Compound	Space group	Method	Remark	Net magnetic moment [μB/formula unit]
Ga1 N1 Y2 Zr1	P4/mmm	r²SCAN	-	0.00
Fe2Co3PtNi2	Pmmm	GGA-PBEsol	another spin order may be lower	11.87
Bi1 Li11 O8	C2/c	r²SCAN	-	0.00
O5 Sc2 Zr1	Cmc2$_{1}$	r²SCAN	-	0.00
Ag1 Cu1 F6 Rb2	P4/mmm	r²SCAN	-	1.07
TiMnFeGa	P-43m	r²SCAN	doubtful; another spin order may be lower	4.23
Li2 Mo1 N2	P6$_{3}$/mmc	r²SCAN	-	0.00
Cu2 Sc1 Te4 Y1	P2/m	r²SCAN+rVV10	-	0.00
K6 Po2 Te1	P-62m	r²SCAN+rVV10	-	0.00
YNi	Cmcm	GGA-PBE	-	0.00
Al1 Ga1 O8 Ru4	F-43m	GGA-PBEsol	another spin order may be lower	2.14
Hg1 K2	Cmcm	r²SCAN	-	0.00
Li2 Mg1 O8 W2	P-1	r²SCAN	-	0.00
kotoite-type nickel orthoborate	-	r²SCAN+rVV10	in its own antiferromagnetic order	0.00
Ca6 In2 N1 Se1	Fm-3m	r²SCAN+rVV10	-	0.00
UHSeBr	R3m	r²SCAN+rVV10	-	2.0
Y6O	Pnma	r²SCAN	-	0.00
sodium tetrachlorogallate	I-42m	r²SCAN+rVV10	-	0.00
H1 I1 K2 S1	P2$_{1}$/m	r²SCAN+rVV10	-	0.00
Co2 Fe1 Pt1	P4/mmm	r²SCAN+rVV10	-	7.2
Ga2 Sn1 Te1	I-42d	HSEsol	-	0.00
Ge6 Rh7 Yb4	Im-3m	r²SCAN	-	0.97
EuHg	Pm-3m	N12	other calculations of this phase find no net moment	7.03
Au2 Mn1 Pt9	P4/mmm	OFR2	another spin order may be lower	4.55